{"formula": "bismuth cuprate", "sg": "No. 139", "xc": "r²SCAN", "total spin moment [μB per formula unit]": 0.00}
{"formula": "GdLuCo2Si2", "sg": "Imma", "xc": "PBEsol+SOC", "remark": "another spin order may be lower", "total magnetic moment per formula unit [μB]": 7.32}
{"formula": "ZrMnFePt5", "sg": "No. 123", "xc": "r²SCAN", "total magnetic moment [μB per formula unit]": 1.30}
{"formula": "La3SnO", "sg": "No. 221", "xc": "r2SCAN+rVV10", "magnetic moment per formula unit [μB]": 0.00}
{"formula": "Mn3Co4Sn", "sg": "No. 139", "xc": "PBEsol", "magnetic moment [μB/formula unit]": 13.00}
{"formula": "copper thiogallate", "sg": "No. 8", "xc": "r²SCAN", "magnetic moment [μB/formula unit]": 0.00}
{"formula": "Mn3FeV2Al2", "sg": "No. 69", "xc": "PBEsol", "remark": "doubtful; another spin order may be lower", "total spin moment [μB/formula unit]": 2.86}
{"formula": "Lu5Ge3", "sg": "No. 193", "xc": "r²SCAN", "total magnetic moment [μB per formula unit]": 0.00}